- tetragonal Mg2PdAu4 (I4/mmm, No. 139): r2SCAN Re εr at 633 nm wavelength -12, imaginary part of the dielectric function at 633 nm 15
- orthorhombic Y2Co3Al9 (Cmcm, No. 63): r2SCAN Re εr at 633 nm wavelength 12, imaginary part of the dielectric function at 633 nm 24
- orthorhombic Mg3Ga3Sn (Cmmm, No. 65): r2SCAN Re εr at 633 nm wavelength -26, imaginary part of the dielectric function at 633 nm 18
- hexagonal Ni2AsSe2 (P63/mmc, No. 194): r²SCAN+rVV10 Re εr at 633 nm wavelength 2.2, imaginary part of the dielectric function at 633 nm 27
- hexagonal MgFe6Sn6 (P6/mmm, No. 191): r2SCAN Re εr at 633 nm wavelength 6.1, imaginary part of the dielectric function at 633 nm 23
- orthorhombic Sr2Zn3Ga (Fmmm, No. 69): r2SCAN Re εr at 633 nm wavelength -13, imaginary part of the dielectric function at 633 nm 7.3
- triclinic V4W2Al3 (P-1, No. 2): r2SCAN Re εr at 633 nm wavelength 3.8, imaginary part of the dielectric function at 633 nm 25
- LaNiPtGa2 (P4/nmm): r2SCAN Re εr at 633 nm wavelength -1.7, imaginary part of the dielectric function at 633 nm 17